When SnLa$_{2}$As (Cmcm) is calculated with Eliashberg theory (on r2SCAN's linear response, with PBEsol's spin-orbit correction), the Sommerfeld constant from r2SCAN with any spin-orbit coupling correction included is 7.86 mJ/(mol K²), the anisotropic Eliashberg T$_{c}$ (r2SCAN, with any spin-orbit correction) is 0.9 K, the total EPC strength is 0.49, the isotropic Eliashberg T$_{c}$ is 0.6 K, the intrinsic London penetration depth from r²SCAN, with any correction for spin-orbit coupling is 113 nm and the coherence length ξ of the defect-free superconductor is 469 nm.